PBEsol+DMFT run on Ba4CuAgIn2O8 (I4/mmm) finished: linear specific heat coefficient γ = 20.02 mJ/(mol K²)
r2SCAN+rVV10 run on BaAuAs (P6_3/mmc) finished: E_above_hull = 0.0 meV atom⁻¹, cohesion energy = 4.11 eV per atom, density of states at the Fermi level = 0.03 per eV per atom, bare Sommerfeld coefficient = 0.24 mJ/(mol K²), mass per unit volume = 8.38 g/cm^3, SOC-corrected formation energy = -1.082 eV per atom
r2SCAN+rVV10 run on K3Cu2Br7 (I4/mmm) finished: E_above_hull = 20 meV atom⁻¹, cohesion energy = 2.97 eV per atom, density of states at the Fermi level = 0.21 per eV per atom, bare Sommerfeld coefficient = 5.8 mJ/(mol K²), mass per unit volume = 3.99 g/cm^3
LDA run on germanium (Ge) (P4_2/mnm) finished: lowest optical phonon frequency at Γ (imaginary shown as negative) = 48.44 1/cm, average linear thermal expansion coefficient at 300 K = 5.683 ppm/°C, Grüneisen coefficient at a temperature of 300 K = 0.674, C_P(T = 300 K) = 23.20 J/(mol K), absolute entropy at 298.15 K = 32.64 J/(mol K) [experiment: Ge (Fd-3m): linear thermal expansion coefficient 5.8 10⁻⁶/K (p-type), Grüneisen parameter 0.77 (298 K, heat capacity taken from Debye model, expansion and bulk modulus); Ge (diamond): standard entropy 31.1 J/(mol K) (298 K, marked uncertain); Ge (diamond, Fd-3m): heat capacity 22.5 J/(mol K) (273 to 373 K)]
r2SCAN+rVV10 run on Na3Sn4Cl12 (Im-3) finished: E_above_hull = 105 meV atom⁻¹, cohesion energy = 3.16 eV per atom, density of states at the Fermi level = 0.16 per eV per atom, bare Sommerfeld coefficient = 7.4 mJ/(mol K²), mass per unit volume = 2.89 g/cm^3, SOC-corrected formation energy = -1.411 eV per atom
r²SCAN run on CaLa2Pd9 (P4/mmm) finished: E_above_hull = 22 meV atom⁻¹, cohesion energy = 4.63 eV per atom, density of states at the Fermi level = 0.34 per eV per atom, bare Sommerfeld coefficient = 9.5 mJ/(mol K²), mass per unit volume = 9.76 g/cm^3
PET-OMAD-S (machine-learned potential) run on PdCuSc2 (Fm-3m) finished: lowest optical phonon frequency at Γ (imaginary shown as negative) = 83.79 1/cm, average linear thermal expansion coefficient at 300 K = 13.75 ppm/°C, Grüneisen coefficient at a temperature of 300 K = 1.837, C_P(T = 300 K) = 97.40 J/(mol K), absolute entropy at 298.15 K = 150.32 J/(mol K)
PBEsol+DMFT run on Pd2AgSn2 (P-3m1) finished: linear specific heat coefficient γ = 3.570 mJ/(mol K²)
r²SCAN run on BaIrAl3 (Pm-3m) finished: E_above_hull = 100 meV atom⁻¹, cohesion energy = 4.54 eV per atom, density of states at the Fermi level = 0.17 per eV per atom, bare Sommerfeld coefficient = 2.05 mJ/(mol K²), mass per unit volume = 6.04 g/cm^3, SOC-corrected formation energy = -0.542 eV per atom
PBEsol+DMFT run on NbVAu2 (P4/mmm), -0.75% biaxial strain in the (110) plane finished: linear specific heat coefficient γ = 18.196 mJ/(mol K²)
r²SCAN run on PdPtP (Pnma) finished: E_above_hull = 102 meV atom⁻¹, cohesion energy = 4.82 eV per atom, density of states at the Fermi level = 0.34 per eV per atom, bare Sommerfeld coefficient = 2.40 mJ/(mol K²), mass per unit volume = 12.2 g/cm^3, SOC-corrected formation energy = -0.412 eV per atom
r²SCAN run on V4WPt5 (P4/mmm) finished: E_above_hull = 47 meV atom⁻¹, cohesion energy = 6.05 eV per atom, density of states at the Fermi level = 0.76 per eV per atom, bare Sommerfeld coefficient = 17.9 mJ/(mol K²), mass per unit volume = 15.61 g/cm^3, SOC-corrected formation energy = -0.541 eV per atom
r2SCAN+rVV10 run on Tl2TiCl6 (Fm-3m) finished: entropy of lattice vibrations at 50 K = 94.5 J/(mol K), entropy of lattice vibrations at 100 K = 184.5 J/(mol K), entropy of lattice vibrations at 200 K = 309.6 J/(mol K), entropy of lattice vibrations at 298 K = 391.5 J/(mol K), entropy of lattice vibrations at 600 K = 543.6 J/(mol K), entropy of lattice vibrations at 1000 K = 657.0 J/(mol K)
r²SCAN run on Co2AlB2 (P4/mbm) finished: E_above_hull = 89 meV atom⁻¹, cohesion energy = 5.33 eV per atom, density of states at the Fermi level = 0.33 per eV per atom, bare Sommerfeld coefficient = 3.85 mJ/(mol K²), mass per unit volume = 6.43 g/cm^3
PBEsol+DMFT run on ZrMn2P2 (I4/mmm), (100) surface plane, 3.8 Å film finished: linear specific heat coefficient γ = 36.975 mJ/(mol K²)
PET-OMat, harmonic, at constant volume, on a structure that the potential relaxed and DFT didn't run on Ni2HfO5 (Pbam) finished: harmonic heat capacity at 298 K by a learned potential = 148.0 J/(mol K)
r²SCAN run on EuPS3 (P2_1/c) finished: entropy of lattice vibrations at 50 K = 20.0 J/(mol K), entropy of lattice vibrations at 100 K = 54.0 J/(mol K), entropy of lattice vibrations at 200 K = 110.5 J/(mol K), entropy of lattice vibrations at 298 K = 151.0 J/(mol K), entropy of lattice vibrations at 600 K = 231.5 J/(mol K), entropy of lattice vibrations at 1000 K = 293.5 J/(mol K)
r2SCAN, quasi-harmonic to first order, at constant pressure, with the electrons' part, if any run on yttrium borate (YBO3) (R-3c) finished: r2SCAN-calculated heat capacity Cp at 300 K = 81.5 J/(mol K)
r²SCAN run on Sr4CaRu3O12 (Im-3m) finished: E_above_hull = 82 meV atom⁻¹, cohesion energy = 5.31 eV per atom, density of states at the Fermi level = 0.15 per eV per atom, bare Sommerfeld coefficient = 7.0 mJ/(mol K²), mass per unit volume = 5.66 g/cm^3
r²SCAN run on WPd7Pt4 (P-1) finished: E_above_hull = 32 meV atom⁻¹, cohesion energy = 5.06 eV per atom, density of states at the Fermi level = 0.92 per eV per atom, bare Sommerfeld coefficient = 25.9 mJ/(mol K²), mass per unit volume = 15.74 g/cm^3, SOC-corrected formation energy = -0.104 eV per atom
PBEsol+DMFT run on Sc5Co4Ni (P4/mmm), +1.6% uniaxial strain along [100] finished: linear specific heat coefficient γ = 27.29 mJ/(mol K²)
r²SCAN run on SrY2Pt9 (R-3m) finished: E_above_hull = 33 meV atom⁻¹, cohesion energy = 6.03 eV per atom, density of states at the Fermi level = 0.72 per eV per atom, bare Sommerfeld coefficient = 20.4 mJ/(mol K²), mass per unit volume = 15.01 g/cm^3, SOC-corrected formation energy = -0.908 eV per atom
PBEsol+DMFT run on RuPtCuAl6 (P4mm) finished: linear specific heat coefficient γ = 8.208 mJ/(mol K²)
PBEsol+DMFT run on AuNiO2 (R-3m) finished: linear specific heat coefficient γ = 28.224 mJ/(mol K²)
r²SCAN run on Hf2TiRh9 (P4/mmm) finished: E_above_hull = 2 meV atom⁻¹, cohesion energy = 6.27 eV per atom, density of states at the Fermi level = 0.84 per eV per atom, bare Sommerfeld coefficient = 23.6 mJ/(mol K²), mass per unit volume = 12.57 g/cm^3, SOC-corrected formation energy = -0.740 eV per atom
r²SCAN run on Ca3SeO6 (R-3) finished: entropy of lattice vibrations at 50 K = 6 J/(mol K), entropy of lattice vibrations at 100 K = 33 J/(mol K), entropy of lattice vibrations at 200 K = 105 J/(mol K), entropy of lattice vibrations at 298 K = 173 J/(mol K), entropy of lattice vibrations at 600 K = 322 J/(mol K), entropy of lattice vibrations at 1000 K = 444 J/(mol K)
r²SCAN run on Sc2TiNi3 (Immm) finished: E_above_hull = 0.0 meV atom⁻¹, cohesion energy = 4.91 eV per atom, density of states at the Fermi level = 0.54 per eV per atom, bare Sommerfeld coefficient = 7.68 mJ/(mol K²), mass per unit volume = 5.71 g/cm^3
r²SCAN run on MgZr2Rh2 (Immm) finished: E_above_hull = 52 meV atom⁻¹, cohesion energy = 5.44 eV per atom, density of states at the Fermi level = 0.70 per eV per atom, bare Sommerfeld coefficient = 8.25 mJ/(mol K²), mass per unit volume = 7.46 g/cm^3
GGA-PBEsol run on CaMg3 (P6_3/mmc) finished: lowest optical phonon frequency at Γ (imaginary shown as negative) = 71.81 1/cm, average linear thermal expansion coefficient at 300 K = 22.56 ppm/°C, basal-plane linear expansion coefficient α_⊥ at 300 K = 22.41 ppm/°C, c-axis coefficient of thermal expansion (CTE) at 300 K = 22.86 ppm/°C, Grüneisen coefficient at a temperature of 300 K = 1.376, C_P(T = 300 K) = 99.44 J/(mol K)
PBEsol+DMFT run on W3Mo4 (Fmm2) finished: linear specific heat coefficient γ = 9.660 mJ/(mol K²)
PET-MAD, harmonic, at constant volume, on a structure that the potential relaxed and DFT didn't run on BaZnTi2N4 (P213) finished: harmonic heat capacity at 298 K by a learned potential = 152.8 J/(mol K)
r2SCAN, harmonic, at constant volume run on ZrCoBe (Cmcm) finished: r2SCAN harmonic phonon heat capacity at 298 K = 65.1 J/(mol K)